First-principles data

| Compound | Space group | Method | K_0 [GPa] |
|---|---|---|---|
| Mo3Ta2NbC6 | P-3m1 | GGA-PBEsol | 347 |